{"formula": "Ag2MgSiSe3S", "sg": "Cm", "xc": "r2SCAN", "r2SCAN-BTE κ_l ∥ a at 300 K [W/mK]": 0.87, "r2SCAN lattice thermal conductivity κ_L in the b direction at 300 K from the phonon Boltzmann equation [W/mK]": 0.68, "c-axis phonon thermal conductivity κ_ph at T = 300 K (Boltzmann transport equation, r²SCAN meta-GGA) [W/mK]": 0.69, "r2SCAN BTE mean free path Λ_50 at 50% thermal conductivity accumulation at 300 K [nm]": 7.3, "r2SCAN-BTE orientationally averaged lattice thermal conductivity at 300 K in the isotopically pure limit [W/mK]": 0.73, "4ph scattering rate Γ_4ph normalised by the total rate for heat-carrying modes at 300 K (BTE with r2SCAN force constants) [%]": 24.9}
{"formula": "zinc-blende CdTe", "sg": "F-43m", "xc": "r2SCAN+rVV10", "r2SCAN-BTE κ_l ∥ a at 300 K [W/mK]": 5.60, "r2SCAN lattice thermal conductivity κ_L in the b direction at 300 K from the phonon Boltzmann equation [W/mK]": 5.60, "c-axis phonon thermal conductivity κ_ph at T = 300 K (Boltzmann transport equation, r²SCAN meta-GGA) [W/mK]": 5.60, "r2SCAN BTE mean free path Λ_50 at 50% thermal conductivity accumulation at 300 K [nm]": 165.0, "r2SCAN-BTE orientationally averaged lattice thermal conductivity at 300 K in the isotopically pure limit [W/mK]": 5.74, "4ph scattering rate Γ_4ph normalised by the total rate for heat-carrying modes at 300 K (BTE with r2SCAN force constants) [%]": 35.0, "observed": "thermal conductivity 0.06 W/(cm K) (300 K), thermal conductivity 0.06 W/(cm K) (298 K, approximate value)"}
{"formula": "PrSmTe3", "sg": "Pnma", "xc": "r2SCAN", "r2SCAN-BTE κ_l ∥ a at 300 K [W/mK]": 1.61, "r2SCAN lattice thermal conductivity κ_L in the b direction at 300 K from the phonon Boltzmann equation [W/mK]": 2.28, "c-axis phonon thermal conductivity κ_ph at T = 300 K (Boltzmann transport equation, r²SCAN meta-GGA) [W/mK]": 1.37, "r2SCAN BTE mean free path Λ_50 at 50% thermal conductivity accumulation at 300 K [nm]": 14.9, "r2SCAN-BTE orientationally averaged lattice thermal conductivity at 300 K in the isotopically pure limit [W/mK]": 1.79, "Γ_4ph/Γ_total of heat-carrying phonons (r2SCAN, 300 K) [%]": 7.9}
{"formula": "Lu2 O5 Zr1", "sg": "Cmcm", "xc": "r2SCAN", "r2SCAN-BTE κ_l ∥ a at 300 K [W/mK]": 12.78, "r2SCAN lattice thermal conductivity κ_L in the b direction at 300 K from the phonon Boltzmann equation [W/mK]": 8.69, "c-axis phonon thermal conductivity κ_ph at T = 300 K (Boltzmann transport equation, r²SCAN meta-GGA) [W/mK]": 13.90, "r2SCAN BTE mean free path Λ_50 at 50% thermal conductivity accumulation at 300 K [nm]": 84.8, "r2SCAN-BTE orientationally averaged lattice thermal conductivity at 300 K in the isotopically pure limit [W/mK]": 11.82, "4ph scattering rate Γ_4ph normalised by the total rate for heat-carrying modes at 300 K (BTE with r2SCAN force constants) [%]": 5.6}
{"formula": "double perovskite Ca2AlNbO6", "xc": "r2SCAN", "r2SCAN-BTE κ_l ∥ a at 300 K [W/mK]": 6.60, "r2SCAN lattice thermal conductivity κ_L in the b direction at 300 K from the phonon Boltzmann equation [W/mK]": 6.33, "c-axis phonon thermal conductivity κ_ph at T = 300 K (Boltzmann transport equation, r²SCAN meta-GGA) [W/mK]": 6.63, "r2SCAN BTE mean free path Λ_50 at 50% thermal conductivity accumulation at 300 K [nm]": 34.1, "r2SCAN-BTE orientationally averaged lattice thermal conductivity at 300 K in the isotopically pure limit [W/mK]": 6.66, "4ph scattering rate Γ_4ph normalised by the total rate for heat-carrying modes at 300 K (BTE with r2SCAN force constants) [%]": 6.8}